Computed values

Within r2SCAN meta-GGA, Ca$_4$MgAl$_3$ (Pbcm) is found to have an ω$_p$ of 1.77 eV, an RMS Fermi velocity of 3.08 ×10⁵ m/s, a λ × ρ$_0$ of 54.4 ×10⁻¹⁶ Ω m², a smallest principal plasma frequency of 0.82 eV, a Drude plasma energy (maximum over directions) of 2.21 eV and a resistivity × MFP along the best axis of 37.7 ×10⁻¹⁶ Ω m². Hf$_4$SnC$_3$ (P6$_3$/mmc) was studied in r2SCAN meta-GGA, where its ω$_p$ equals 4.24 eV, its RMS Fermi velocity equals 6.29 ×10⁵ m/s, its λ × ρ$_0$ equals 18.9 ×10⁻¹⁶ Ω m², its smallest principal plasma frequency equals 4.06 eV, its Drude plasma energy (maximum over directions) equals 4.32 eV and its resistivity × MFP along the best axis equals 18.8 ×10⁻¹⁶ Ω m². Within r2SCAN meta-GGA, MgCuGa (Pnma) is found to have an ω$_p$ of 5.82 eV, an RMS Fermi velocity of 8.52 ×10⁵ m/s, a λ × ρ$_0$ of 13.0 ×10⁻¹⁶ Ω m², a smallest principal plasma frequency of 5.18 eV, a Drude plasma energy (maximum over directions) of 6.37 eV and a resistivity × MFP along the best axis of 10.8 ×10⁻¹⁶ Ω m². Within r2SCAN meta-GGA, Mg$_8$Au$_2$Sn (Cm) is found to have an ω$_p$ of 4.71 eV, an RMS Fermi velocity of 7.58 ×10⁵ m/s, a λ × ρ$_0$ of 18.3 ×10⁻¹⁶ Ω m², a smallest principal plasma frequency of 4.32 eV, a Drude plasma energy (maximum over directions) of 5.02 eV and a resistivity × MFP along the best axis of 16.4 ×10⁻¹⁶ Ω m². Y$_5$AsTe$_4$ (I4/mmm) was studied in r²SCAN+rVV10, where its ω$_p$ equals 3.72 eV, its RMS Fermi velocity equals 6.08 ×10⁵ m/s, its λ × ρ$_0$ equals 22.3 ×10⁻¹⁶ Ω m², its smallest principal plasma frequency equals 1.55 eV, its Drude plasma energy (maximum over directions) equals 4.42 eV and its resistivity × MFP along the best axis equals 16.1 ×10⁻¹⁶ Ω m². Ti$_3$V$_3$Ir$_2$ (R32) was studied in r2SCAN meta-GGA, where its ω$_p$ equals 2.31 eV, its RMS Fermi velocity equals 1.96 ×10⁵ m/s, its λ × ρ$_0$ equals 19.7 ×10⁻¹⁶ Ω m², its smallest principal plasma frequency equals 2.26 eV, its Drude plasma energy (maximum over directions) equals 2.39 eV and its resistivity × MFP along the best axis equals 18.2 ×10⁻¹⁶ Ω m². CaCoRhGe$_2$ (I$\bar{4}$m2) was studied in r2SCAN meta-GGA, where its ω$_p$ equals 3.65 eV, its RMS Fermi velocity equals 5.31 ×10⁵ m/s, its λ × ρ$_0$ equals 20.3 ×10⁻¹⁶ Ω m², its smallest principal plasma frequency equals 3.24 eV, its Drude plasma energy (maximum over directions) equals 4.37 eV and its resistivity × MFP along the best axis equals 15.7 ×10⁻¹⁶ Ω m². La$_3$YNi$_4$ (Pmm2) was studied in r2SCAN meta-GGA, where its ω$_p$ equals 3.62 eV, its RMS Fermi velocity equals 3.87 ×10⁵ m/s, its λ × ρ$_0$ equals 15.5 ×10⁻¹⁶ Ω m², its smallest principal plasma frequency equals 2.41 eV, its Drude plasma energy (maximum over directions) equals 4.20 eV and its resistivity × MFP along the best axis equals 11.7 ×10⁻¹⁶ Ω m².